Calculations on Fe4SbAs3S4 in P1 with PET-OMat-S (machine-learned potential) yield a cell volume V (12 atoms) of 180.5 Å³.

Calculations on Nb7S8 in P3m1 with DFT (r2SCAN) yield a cell volume V of 253.8 Å³ and a number of formula units Z of 1.

Calculations on MoReS4 in Pc with optB88-vdW yield a cell volume V of 218.7 Å³ and a number of atoms in the cell of 12.

With DFT (r2SCAN), we obtain for Tl2Pd2O7 in Fd-3m a cell volume V (88 atoms) of 1041 Å³.